## AuLaMg2Pt [I4mm, tetragonal]
r2SCAN meta-GGA results
permittivity at 633 nm (ε1): -9.9
permittivity at 633 nm (ε2): 15

## AgPt4Y [F-43m, cubic], lattice parameters set to CaPt4Ag values
HSE06 hybrid DFT results
density of states within about 0.2 eV of the Fermi level: 0.510 states/eV per atom